Simulation summary

Zr6RuO (#2), Ru-99 Mossbauer data
functional: r2SCAN
Ru Mössbauer isomer shift with respect to ruthenium metal: 0.10 mm/s
eQV_zz(Ru): 0.86 mm/s
EFG tensor eigenvalue V_zz for Ru: 11.1 ×10²¹ V/m²
Ru quadrupolar asymmetry parameter η_Q: 0.20

Ag2RuO4 (#12), Ru-99 Mossbauer data
functional: r2SCAN
Ru Mössbauer isomer shift with respect to ruthenium metal: 0.14 mm/s
eQV_zz(Ru): 0.56 mm/s
EFG tensor eigenvalue V_zz for Ru: 7.18 ×10²¹ V/m²
Ru quadrupolar asymmetry parameter η_Q: 0.82

La7Ru2Au2 (Imm2), 99Ru Mössbauer spectrum
functional: r2SCAN
Ru Mössbauer isomer shift with respect to ruthenium metal: 0.10 mm/s
eQV_zz(Ru): -0.90 mm/s
EFG tensor eigenvalue V_zz for Ru: -11.6 ×10²¹ V/m²
Ru quadrupolar asymmetry parameter η_Q: 0.64

Y2RuO6 (P21/c), 99Ru Mössbauer spectrum
functional: r2SCAN
Ru Mössbauer isomer shift with respect to ruthenium metal: 0.35 mm/s
eQV_zz(Ru): -0.61 mm/s
EFG tensor eigenvalue V_zz for Ru: -7.90 ×10²¹ V/m²
Ru quadrupolar asymmetry parameter η_Q: 0.67

LaCoRuP2 (I-4m2), 99Ru Mössbauer spectrum
functional: r2SCAN
Ru Mössbauer isomer shift with respect to ruthenium metal: -0.26 mm/s
eQV_zz(Ru): 0.07 mm/s
EFG tensor eigenvalue V_zz for Ru: 0.91 ×10²¹ V/m²
Ru quadrupolar asymmetry parameter η_Q: 0.00

LaRuRhAs2 (#119), Ru-99 Mossbauer data
functional: r2SCAN
Ru Mössbauer isomer shift with respect to ruthenium metal: -0.54 mm/s
eQV_zz(Ru): -0.02 mm/s
EFG tensor eigenvalue V_zz for Ru: -0.23 ×10²¹ V/m²
Ru quadrupolar asymmetry parameter η_Q: 0.00

Ta2Ni2Ru (#127), Ru-99 Mossbauer data
functional: r2SCAN
Ru Mössbauer isomer shift with respect to ruthenium metal: -0.15 mm/s
eQV_zz(Ru): 0.38 mm/s
EFG tensor eigenvalue V_zz for Ru: 4.95 ×10²¹ V/m²
Ru quadrupolar asymmetry parameter η_Q: 0.00

AgRuF6 (#216), Ru-99 Mossbauer data
functional: r2SCAN
Ru Mössbauer isomer shift with respect to ruthenium metal: 0.09 mm/s
eQV_zz(Ru): -0.01 mm/s
EFG tensor eigenvalue V_zz for Ru: -0.094 ×10²¹ V/m²
Ru quadrupolar asymmetry parameter η_Q: 0.00

AgPuRuO6 (#15), Ru-99 Mossbauer data
functional: r2SCAN
Ru Mössbauer isomer shift with respect to ruthenium metal: 0.01 mm/s
eQV_zz(Ru): -0.32 mm/s
EFG tensor eigenvalue V_zz for Ru: -4.17 ×10²¹ V/m²
Ru quadrupolar asymmetry parameter η_Q: 0.09

CrRuRhSi (#216), Ru-99 Mossbauer data
functional: r2SCAN
Ru Mössbauer isomer shift with respect to ruthenium metal: -0.38 mm/s
Ru quadrupolar asymmetry parameter η_Q: 0.00

RuPdGaAl (#47), Ru-99 Mossbauer data
functional: r2SCAN
Ru Mössbauer isomer shift with respect to ruthenium metal: -0.61 mm/s
eQV_zz(Ru): 0.07 mm/s
EFG tensor eigenvalue V_zz for Ru: 0.93 ×10²¹ V/m²
Ru quadrupolar asymmetry parameter η_Q: 0.29

CaRuBN (#129), Ru-99 Mossbauer data
functional: r2SCAN
Ru Mössbauer isomer shift with respect to ruthenium metal: -0.02 mm/s
eQV_zz(Ru): -0.09 mm/s
EFG tensor eigenvalue V_zz for Ru: -1.16 ×10²¹ V/m²
Ru quadrupolar asymmetry parameter η_Q: 0.00